Calculated properties

Gd1 Ge1 La1 N2 O2 in P3m1, trigonal
functional: MACE-MPA-0 (machine-learned potential)
cell volume V (Z = 1): 121.6 Å³